| formula | space group | case | functional | remark | workfunction [eV] |
|---|---|---|---|---|---|
| Zr$_{4}$N | Cmce | (010)-oriented surface, outermost layer Zr, subsurface Zr and N | r²SCAN | - | 3.35 |
| RbPt$_{4}$Ge$_{4}$ | I4/m | (310)-oriented surface | r²SCAN | - | 3.78 |
| orthorhombic Mn2B | Fddd | (011) surface | r²SCAN | - | 4.08 |
| Co$_{21}$Ge$_{2}$B$_{6}$ | Fm$\bar{3}$m | (111)-oriented surface, outermost layer Co, subsurface 7 Co | r²SCAN | - | 4.99 |
| V$_{7}$Al$_{45}$ | C2/m | (100)-oriented surface, outermost layer a half layer of Al, subsurface 2 Al, 2 Al, 2 Al, 3 Al, Al, 2 V, Al, 3 Al, 2 Al, 2 Al, 2 Al, 2 Al and Al | r²SCAN | - | 4.53 |
| ZrPdNiSn | F-43m | (110) surface, 9.1 Å film | HSE | - | 4.04 |
| ScTi$_{4}$Ir$_{5}$ | P4/mmm | (110)-oriented surface, 8.3 Å thick | r2SCAN+SOC | - | 4.35 |
| Co$_{3}$Si | - | (100)-oriented slab, ≈8 Å thick, Co → Rh substitution at the outermost Co sites | HSE | doubtful | 4.87 |